| Compound | Symmetry | System | Theory | Result |
|---|---|---|---|---|
| SrScSiBO6 | #14 | - | r2SCAN meta-GGA | V/N 11 Å³ per atom |
| C4H14N2O6S2Zn | C2/c | - | r2SCAN+rVV10 | magnitude of the Zn quadrupole coupling constant 7.78 MHz; max. NQR freq. (Zn) 2.28 MHz; Vzz(S) -21.0 ×10²¹ V/m²; sulfur electric field gradient (EFG) asymmetry parameter 0.13; magnitude of the S quadrupole coupling constant 35.2 MHz; max. NQR freq. (S) 17.6 MHz |
| ZnPbBi2 | I-42d | - | DFT (PBEsol) | lowest zone-center optical phonon frequency (negative if imaginary) 18.64 cm^-1 |
| cesium cerium plutonium sulfide (Cs3CePu2S6) | #12 | - | r2SCAN+rVV10 | V/N 31 Å³ per atom |
| Pd-Ag compound PdAg | #59 | - | r2SCAN meta-GGA | absorptive part ε2 of the interband dielectric function averaged from 800 to 2500 nm 25 |
| LaYSbTe | #160 | - | HSE06 hybrid DFT | calculated energy gap 0.0 eV |
| zinc tin oxide (Zn2Sn3O8) | #12 | at a temperature of 300 K | r2SCAN meta-GGA | median mean free path Λ of thermal energy carriers 160 nm; median group velocity vg of the heat carriers 3.2 km/s; median relaxation time of heat-carrying phonons 43 ps |
| La2Pd3Ag | Pnma | - | r2SCAN meta-GGA | mean La Bader volume 21.5 Å³; mean Pd Bader volume 22.8 Å³; mean Ag Bader volume 20.6 Å³ |